{"formula": "barium nickel niobium oxide (Ba2NiNbO6)", "sg": "Fm-3m", "xc": "r²SCAN", "volume of the unit cell (40 atoms) [Å³]": 516.0, "volume per atom [Å³]": 12.90}
{"formula": "La-Ac compound La3Ac", "sg": "Pm-3m", "xc": "r²SCAN", "unit cell volume [Å³]": 156.5, "number of formula units Z": 1}
{"formula": "yttrium tin antimonide (Y3SnSb4)", "sg": "Pm-3m", "xc": "r²SCAN", "unit cell volume (Z = 1) [Å³]": 241.7, "volume per atom [Å³]": 30.21}
{"formula": "sodium vanadium bromide (NaVBr6)", "sg": "F-43m", "xc": "r²SCAN", "cell volume (32 atoms) [Å³]": 1038}
{"formula": "CsO4Br", "sg": "I4_1/amd", "xc": "r2SCAN+D3(BJ)", "unit-cell volume [Å³]": 474.3, "number of formula units Z": 4, "volume per atom [Å³]": 19.76}
{"formula": "lanthanum iridium silicide (LaIr2Si2)", "sg": "Fmmm", "xc": "PET-OMAD-S (machine-learned potential)", "volume of the unit cell [Å³]": 345.0, "number of formula units Z": 4, "volume per atom [Å³]": 17.25}
{"formula": "titanium silicide (Ti3Si)", "sg": "Pm-3m", "xc": "GGA-PBEsol", "cell volume (4 atoms) [Å³]": 60.45}
{"formula": "CTe2", "sg": "P4_2/mnm", "xc": "r2SCAN+rVV10", "conventional cell volume [Å³]": 214.1, "number of atoms in the cell": 6}
{"formula": "C11H11N5O5", "sg": "P-1", "xc": "r2SCAN+rVV10", "cell volume V [Å³]": 576.0, "number of atoms in the cell": 64}
{"formula": "CuNiF7", "sg": "P-1", "xc": "r2SCANh", "volume of the conventional unit cell (18 atoms) [Å³]": 220.5}
{"formula": "Zr-Rh-Ag-Sn compound ZrRhAgSn", "sg": "F-43m", "xc": "MACE-MPA-0 (machine-learned potential)", "unit cell volume [Å³]": 296.0, "number of atoms in the cell": 16, "volume per atom [Å³]": 18.50}
{"formula": "Al4Te2SeS", "sg": "Pm", "xc": "PET-OMat-S (machine-learned potential)", "volume of the conventional unit cell [Å³]": 233.4, "number of atoms in the cell": 8}
{"formula": "yttrium manganese scandium oxide (Y8MnSc23O48)", "sg": "P1", "xc": "r²SCAN", "volume of the unit cell (Z = 1) [Å³]": 1006}
{"formula": "Sr4Sb2Te", "sg": "I-42d", "xc": "HSE", "cell volume V [Å³]": 998.5, "number of atoms in the cell": 28}
{"formula": "α-SnSe", "sg": "Pnma", "xc": "DFT-LDA", "unit-cell volume (8 atoms) [Å³]": 204.4, "volume per atom [Å³]": 25.55}
{"formula": "BSe", "sg": "Fmm2", "xc": "r2SCAN+rVV10", "conventional cell volume [Å³]": 264.0, "number of atoms in the cell": 16}